NaRuP2O8 in R-3 was studied in DFT (r2SCAN), where its net spin moment equals 0.0 Bohr magnetons per atom.